DFT results

At the rVV10 level, Sn<sub>5</sub>C<sub>4</sub>Ge (R3m) shows a volume of the conventional unit cell (hexagonal axes) of 572.3 Å³, a number of atoms in the cell of 30 and a volume per atom of 19.08 Å³.

According to GGA-PBEsol, W2Mo2Co (Cm) has a volume of the conventional unit cell (10 atoms) of 146.5 Å³ and a volume per atom of 14.65 Å³.

According to r²SCAN, monoclinic K3Sr5ThF17 (Pm) has a volume of the conventional unit cell (26 atoms) of 415.0 Å³.

According to rVV10, r-BN (R3m) has a volume of the conventional unit cell (hexagonal axes, 6 atoms) of 54.50 Å³ and a volume per atom of 9.084 Å³.

At the HSE level, TaV<sub>5</sub>C<sub>4</sub> (P4/m) shows a volume of the conventional unit cell (Z = 1) of 96.08 Å³.

According to r²SCAN, Sr<sub>4</sub>Fe<sub>4</sub>O<sub>11</sub> (Cmmm) has a volume of the conventional unit cell of 458.3 Å³ and a number of atoms in the cell of 38.

According to GGA-PBEsol, Co2MnGe (Fm-3m) has a volume of the conventional unit cell (16 atoms) of 180.8 Å³.

At the r²SCAN level, Ge5Si8C (R3m) shows a volume of the conventional unit cell (hexagonal axes) of 824.7 Å³, a number of atoms in the cell of 42 and a volume per atom of 19.64 Å³.

At the r2SCAN+D4 level, Te3Cl2 (P21/c) shows a volume of the conventional unit cell (Z = 4) of 687.6 Å³ and a volume per atom of 34.38 Å³.

At the r²SCAN level, IrCuAl<sub>2</sub> (Cmme) shows a volume of the conventional unit cell of 212.6 Å³ and a number of atoms in the cell of 16.

At the r²SCAN level, Fr3AlF6 (Fm-3m) shows a volume of the conventional unit cell (40 atoms) of 840.0 Å³.

According to r2SCANh, Ca<sub>3</sub>CdO<sub>4</sub> (Cmmm) has a volume of the conventional unit cell (Z = 2) of 215.5 Å³ and a volume per atom of 13.47 Å³.

At the r²SCAN level, Hf<sub>4</sub>C<sub>3</sub>N (R-3m) shows a volume of the conventional unit cell (hexagonal axes) of 295.2 Å³, a number of atoms in the cell of 24 and a volume per atom of 12.30 Å³.

At the optB86b-vdW level, SiNCl (Pca2<sub>1</sub>) shows a volume of the conventional unit cell (12 atoms) of 211.8 Å³.

According to SevenNet-0 (machine-learned potential), Fe<sub>4</sub>TeSeO<sub>12</sub> (Cmmm) has a volume of the conventional unit cell of 387.1 Å³ and a number of formula units Z of 2.

According to PET-OMAD-S (machine-learned potential), CuSiP<sub>2</sub> (I-42d) has a volume of the conventional unit cell (Z = 4) of 279.3 Å³.

At the GGA-PBEsol level, CaLaSi2 (Cmcm) shows a volume of the conventional unit cell (16 atoms) of 383.6 Å³ and a volume per atom of 23.98 Å³.

At the r²SCAN level, SmSbTe (I4/mmm) shows a volume of the conventional unit cell (12 atoms) of 354.1 Å³.

According to r²SCAN, La2Au4Ga3Sb (P-4m2) has a volume of the conventional unit cell (10 atoms) of 219.2 Å³.

At the r²SCAN level, ScZrPd<sub>2</sub>Sn<sub>2</sub> (R3m) shows a volume of the conventional unit cell (hexagonal axes, 18 atoms) of 387.4 Å³ and a volume per atom of 21.52 Å³.

At the PET-OMat-S (machine-learned potential) level, SiGeO<sub>4</sub> (I4<sub>1</sub>md) shows a volume of the conventional unit cell (24 atoms) of 213.3 Å³.

According to r²SCAN, In<sub>2</sub>SnSe (I-42d) has a volume of the conventional unit cell of 530.5 Å³, a number of formula units Z of 4 and a volume per atom of 33.16 Å³.

At the r²SCAN level, MgCd2SeSTe (Cm) shows a volume of the conventional unit cell (Z = 2) of 346.0 Å³ and a volume per atom of 28.83 Å³.

At the HSE level, CaAu4Bi4 (I4/m) shows a volume of the conventional unit cell of 486.7 Å³ and a number of atoms in the cell of 18.